Calculated properties

Q: What does DFT (r2SCAN) give for Na4V2O7 (P212121)?
A: The EST (electron) is 0.98 eV, the electron polaron level below the CBM is 2.15 eV and the self-trapping energy of a metal- or metalloid-centered electron polaron is 0.98 eV.

Task: estimate the DFT (r2SCAN) result for rhombohedral InO12P3Ti2 (R-3c, #167).
Answer: EST (electron) 0.62 eV and electron polaron level below the CBM 1.42 eV

Task: estimate the DFT (r2SCAN) result for orthorhombic O7Rb2Sn3 (Pnma, #62) (remark: no self-trapped carrier was found).
Answer: EST (electron) 0.00 eV